compound  space group  theory  remark  result
MgZnBe2Se4  Pc  r²SCAN  -  cell volume V 329.4 Å³; number of formula units Z 2; volume per atom 20.59 Å³
Ga4BAs5  R3m  PET-OMAD-S (machine-learned potential)  -  cell volume V (hexagonal axes, 30 atoms) 624.4 Å³; volume per atom 20.81 Å³
Ni3In2Bi2  C2/m  PBE  -  cell volume 282.2 Å³; number of atoms in the cell 14
Cs2AgAuTiS4  C222  PET-OMAD-S (machine-learned potential)  -  unit cell volume (18 atoms) 474.5 Å³; volume per atom 26.36 Å³
KNbS3  Amm2  PET-OMAD-S (machine-learned potential)  -  conventional cell volume (Z = 2) 230.2 Å³
CuPt  P4/mmm  LDA  -  conventional cell volume 26.00 Å³; number of formula units Z 1
ScAu  P4/nmm  PBEsol  -  cell volume V (4 atoms) 78.76 Å³
Nb5Ir7  Pmm2  CHGNet 0.3.0 (machine-learned potential)  doubtful: it relaxed to a cell whose proportions differ from the given one's by over 8%  unit-cell volume (12 atoms) 193.7 Å³; volume per atom 16.14 Å³